{"formula": "KCrS2", "sg": "R-3m", "xc": "r2SCAN meta-GGA", "mean phonon frequency (K) [cm-1]": 135, "mean phonon frequency (Cr) [cm-1]": 224, "mean phonon frequency (S) [cm-1]": 249}
{"formula": "RbBaTeF", "sg": "P4/nmm", "xc": "HSE06 hybrid DFT", "density [g/cm³]": 4.707, "mean distance to the nearest neighbour [Å]": 3.103, "lattice constant a [Å]": 4.902, "lattice constant c [Å]": 10.85, "mean distance from the Rb site to its 8 nearest neighbours [Å]": 3.496}
{"formula": "Ta2NiGa3", "sg": "P6_3/mmc, No. 194", "xc": "r2SCAN meta-GGA", "elastic constant (C11) [GPa]": 329, "elastic constant (C12) [GPa]": 111, "elastic constant (C13) [GPa]": 115, "elastic constant (C33) [GPa]": 387, "elastic constant (C44) [GPa]": 114}
{"formula": "Ti3Se4", "sg": "P6_3/m, No. 176", "case": "(11-20) slab, terminated by a half-occupied layer of Se over Ti", "xc": "r2SCAN meta-GGA", "surface energy [J/m2]": 0.56}
{"formula": "CaCo5Zn7", "sg": "Imm2, No. 44", "xc": "r2SCAN+SOC", "magnetic anisotropy constant [MJ/m³]": 1.20, "magnetic anisotropy energy [meV per magnetic atom]": 0.27, "magnetic anisotropy field [T]": 6.6, "magnetic hardness parameter": 2.70, "bound on the energy product [kJ/m³]": 41, "spin magnetisation [T]": 0.46}
{"formula": "BaGa2B2O7", "sg": "Cmcm", "xc": "r2SCAN meta-GGA", "mean linear thermal expansion at 300 K [ppm/K]": 6.8, "mean linear thermal expansion from 300 to 1000 K [ppm/K]": 8.0, "fully quasi harmonic thermal expansion at 300 K [ppm/K]": 6.9, "mean Gruneisen parameter at 300 K": 0.77, "thermal pressure at 300 K [MPa/K]": 1.7, "zero point swelling [% of volume]": 0.71}
{"formula": "Sr2LuRuO6 double perovskite", "xc": "r2SCAN meta-GGA", "elastic constant (C46) [GPa]": 2.6}
{"formula": "Sc2Ga2Al", "sg": "P4/mbm, No. 127", "xc": "r2SCAN meta-GGA", "permittivity at 633 nm (ε1)": -2.1, "permittivity at 633 nm (ε2)": 19}